First-principles data

Al4C4Si (P63mc), compare: mixture
functional: RPBE against the same mixture
E_RPBE(compound) − E_RPBE(competing-phase mixture): 49 meV per atom

Rb2CaH4 (I4/mmm), compare: mixture
functional: RPBE against the same mixture
E_RPBE(compound) − E_RPBE(competing-phase mixture): -1 meV per atom

ordered Ba0.5Ca0.5Cl2 (C2/c), compare: mixture
functional: RPBE against the same mixture
E_RPBE(compound) − E_RPBE(competing-phase mixture): -29 meV per atom

VTcB2 (vanadium technetium boride) (I41md), compare: mixture
functional: RPBE against the same mixture
E_RPBE(compound) − E_RPBE(competing-phase mixture): -10 meV per atom

Bi2PtTeSe4 (P3m1), compare: mixture
functional: RPBE against the same mixture
E_RPBE(compound) − E_RPBE(competing-phase mixture): 35 meV per atom

SrYS2 (R-3m), compare: mixture
functional: RPBE against the same mixture
E_RPBE(compound) − E_RPBE(competing-phase mixture): 41 meV per atom

LaPtCd2 (Cmcm), compare: mixture
functional: RPBE against the same mixture
E_RPBE(compound) − E_RPBE(competing-phase mixture): -21 meV per atom

LuCuSe2 (lutetium copper selenide) (P21/c), compare: mixture
functional: RPBE against the same mixture
E_RPBE(compound) − E_RPBE(competing-phase mixture): 78 meV per atom

C2Cl3O2Pt2 (Cm), compare: mixture
functional: RPBE against the same mixture
E_RPBE(compound) − E_RPBE(competing-phase mixture): 55 meV per atom